BaF<sub>2</sub> (111)/WSi<sub>2</sub> (110) stack by r2SCAN+rVV10 (remark: an idealized interface; this method failed its lab check) → inverse interfacial capacitance density in the optical limit -0.7 m²/F, clamped-ion EOT penalty -0.2 Å
Y<sub>2</sub>SiO<sub>5</sub> (11-1)/Pd (111) stack by r2SCAN+rVV10 (remark: an idealized interface; this method failed its lab check) → inverse interfacial capacitance density in the optical limit 0.8 m²/F, clamped-ion EOT penalty 0.3 Å
Fd-3m La2Zr2O7(110) on Im-3m W(110) by r2SCAN+rVV10 (remark: an idealized interface; this method failed its lab check) → inverse interfacial capacitance density in the optical limit 4.3 m²/F, clamped-ion EOT penalty 1.5 Å
AlGaN<sub>2</sub> (100)/Ru (10-11) stack by r2SCAN+rVV10 (remark: an idealized interface; this method failed its lab check) → inverse interfacial capacitance density in the optical limit -1.9 m²/F, clamped-ion EOT penalty -0.6 Å